AM05 gives MoW₂N₃ (Cm) (remark: doubtful: it includes the strain energy of another functional's geometry) a formation energy from the elements of -0.5 eV/atom.

r²SCAN predicts that LiGaSi₂O₆ clinopyroxene (C2/c) has a formation energy from the elements of -2.7 eV/atom.

r²SCAN gives Sr₈Ag₃Au₂ (Cmmm) a formation energy from the elements of -0.3 eV/atom.

r2SCAN+U gives RbBaVF₆ (P3m1) a formation energy from the elements of -3.6 eV/atom.